Simulation summary

We ran r2SCAN+rVV10 on Ti3NbSe8 (space group R-3m, No. 166) and found that its monolayer thickness between outermost atomic centers is 3.13 Å, its monolayer strain on release from the crystal is 0.0 %, its interlayer distance in the bulk crystal is 6.32 Å and its closest atomic contact between neighboring layers is 3.76 Å.
When Ba4RhP (space group C2/m, No. 12) is calculated with r2SCAN+rVV10, the monolayer thickness between outermost atomic centers is 3.26 Å, the interlayer distance in the bulk crystal is 7.61 Å and the closest atomic contact between neighboring layers is 5.02 Å.
We ran r2SCAN+rVV10 on Ba2Ni2Ir (space group R-3m) and found that its monolayer thickness between outermost atomic centers is 4.83 Å, its monolayer strain on release from the crystal is 0.4 %, its interlayer distance in the bulk crystal is 9.28 Å and its closest atomic contact between neighboring layers is 4.34 Å.
When HoTmGeBr2 (space group P3m1, No. 156) is calculated with r2SCAN+rVV10, the monolayer thickness between outermost atomic centers is 6.60 Å, the monolayer strain on release from the crystal is 0.0 %, the interlayer distance in the bulk crystal is 9.73 Å and the closest atomic contact between neighboring layers is 3.92 Å.
When AuTe2Cl (space group Cmcm) is calculated with r2SCAN+rVV10, the monolayer thickness between outermost atomic centers is 3.62 Å, the interlayer distance in the bulk crystal is 5.99 Å and the closest atomic contact between neighboring layers is 3.24 Å.
When aluminum monoselenide (space group P-6m2, No. 187) is calculated with r2SCAN+rVV10, the monolayer thickness between outermost atomic centers is 4.87 Å, the monolayer strain on release from the crystal is 0.0 %, the interlayer distance in the bulk crystal is 8.22 Å and the closest atomic contact between neighboring layers is 3.99 Å.
When Ca2I3Cl (space group C2/m, No. 12) is calculated with r2SCAN+rVV10, the monolayer thickness between outermost atomic centers is 4.25 Å, the interlayer distance in the bulk crystal is 6.95 Å and the closest atomic contact between neighboring layers is 4.15 Å.
We ran r2SCAN+rVV10 on FePd2Te6 (space group C2/m, No. 12) and found that its monolayer thickness between outermost atomic centers is 2.91 Å, its interlayer distance in the bulk crystal is 5.32 Å and its closest atomic contact between neighboring layers is 3.40 Å.